formula  symmetry  system  method  result
LaMn2Si2  I4/mmm  double counting: fixed, kelvin: 600  r²SCAN+DMFT at 600 K with a fixed double counting  magnetic-ion PDOS normalized to the total DOS at the poorer DMFT gap edge (0 when the gap is absent or determined by a wide band) 0.00 %
GaGeCl  Cmcm  -  r²SCAN+rVV10  occupied Ge 4p band centre relative to the VBM -3.33 eV; number of 3p electrons per chlorine atom in filled states 5.3; occupied Cl 3p band centre relative to the VBM -4.80 eV
yttrium rhodium silicide (Y4Rh7Si6)  Im-3m  -  DFT (r2SCAN)  Y 4d contribution to N(EF) in states per eV per Y atom 0.62; Rh 4d contribution to N(EF) in states per eV per Rh atom 0.37; Si 3p contribution to N(EF) in states per eV per Si atom 0.39
In2S5  Cc  electrons  r²SCAN + spin-orbit coupling  thermoelectric power at 900 K and a carrier density of 1e+18 cm⁻³ -509 μV K⁻¹; thermoelectric power at 900 K and a carrier density of 1e+19 cm⁻³ -314 μV K⁻¹; thermoelectric power at 900 K and a carrier density of 1e+20 cm⁻³ -142 μV K⁻¹